Computed values

- tungstia [Pbcn]: HSE (remark: doubtful: two programs disagree under PBEsol) mean NN distance 1.774 Å, shortest center-to-vertex distance in the W coordination polyhedron 1.757 Å, distance from W to its farthest first-shell neighbor 2.127 Å